Task: estimate the GGA-PBEsol result for Hf$_{2}$VN$_{3}$ in P$\bar{3}$m1, no. 164 (remark: doubtful).
Answer: lowest optical phonon at the zone centre (negative if imaginary) 112.3 cm⁻¹